Calculated properties

According to r2SCAN+SOC, n-type carriers in monoclinic Pb2O2HI (space group #12) has a highest power factor over relaxation time (with a coefficient of at least 100 microvolt per K, 300 K) of 5.3 ×10¹⁰ W/(m K² s). At the DFT (r2SCAN) level, orthorhombic CuSc (space group #63) shows a permittivity at 633 nm (ε1) of -9.0 and a permittivity at 633 nm (ε2) of 11. According to DFT (r2SCAN), triclinic K2CsB4PO10 (space group #2) has a calculated band gap of 5.60 eV. At the PET-OMAD-S (machine-learned potential) level, rhombohedral Al3YO6 (space group #146) ([0001] axis strained uniaxially by +0.75%) shows a volume of 9.7 Å³ per atom. At the DFT (r2SCAN) level, triclinic Mo6ZrS8 (space group #2) shows a calculated Kane energy of the transition across the least direct gap of 0.08 eV. At the r2SCAN+rVV10 level, trigonal Bi5Au3Sb (space group #157) shows a states at the Fermi level of 0.47 per eV per atom. According to r2SCAN+SOC, Cs2Cd3F8 (space group C2/m) has a valence spin splitting of 0.00 meV, a valence spin splitting coefficient α of 0.00 eV Å, a conduction spin splitting of 0.00 meV and a conduction spin splitting coefficient α of 0.00 eV Å. According to HSE06+SOC, n-type carriers in orthorhombic AgK2As (space group #63) has a highest power factor over relaxation time (300 K) of 5.1 ×10¹⁰ W/(m K² s), a highest power factor over relaxation time (600 K) of 18 ×10¹⁰ W/(m K² s) and a highest power factor over relaxation time (900 K) of 36 ×10¹⁰ W/(m K² s). According to DFT-PBEsol, orthorhombic Ni2CoB (space group #62) has a largest atomic moment of 0.98 μB, a magnetisation of 0.45 T, a size of the spin polarisation at Fermi level of 57 % and a lead of parallel spins over the best other order of 27 meV per magnetic atom. At the r2SCAN+rVV10 level, trigonal TaTlKCl6 (space group #163) shows a volume of 30.2 Å³ per atom. At the DFT (r2SCAN) level, the (100) surface of YAl2 (space group Fd-3m) (ending in Y over 2 Al) shows a work function of 2.88 eV. At the DFT (r2SCAN) level, Au8SbO4(AsO4)7 (space group C2) shows a volume of 15.7 Å³ per atom. According to harmonic phonons in HSE06 (as a correction to r2SCAN's), β-MoMgO4 has a mean phonon frequency by HSE06 of 403 cm⁻¹, a zero-point energy by HSE06 of 74.9 meV per atom, a lowest phonon among the waves that double the cell (negative if imaginary) by HSE06 of 49 cm⁻¹, a top of the phonon spectrum by HSE06 of 1053 cm⁻¹, a root-mean-square displacement of O along one axis at 0 K by HSE06 of 0.0636 Å and a mean force constant of O by HSE06 of 284 N/m. According to PET-OMat-S (machine-learned potential), trigonal CoRu7W2 (space group #156) (+6.75% shear deformation between [1-100] and [0001]) has an energy relative to the unstrained cell of 22.96 meV/atom and a shear stress of 7.592 GPa. According to r2SCAN+U, cubic Ni3O4 (space group #227) has a nearest neighbours (Ni–O) of 1.87 Å. According to hybrid DFT (HSE06), a Ba monovacancy (V_{Ba}) in hexagonal Sr3Ba3Sb2N2 (space group #194) (remark: further charges may be stable) has a transition level above valence band (+1/-2) of 0.37 eV and a transition level below conduction band (+1/-2) of 0.97 eV.